DFT results

cubic CdTe, at 1 GPa by PBEsol -> effective mass of electrons 0.06 m₀; vs measured: CdTe (zincblende, F-43m) at ambient pressure: electron mass = 0.11 m_e (300 K)